Calculated properties

When BaCuScSe3 (space group #63) is calculated with r2SCAN meta-GGA, the mean atomic volume is 24 Å^3/atom.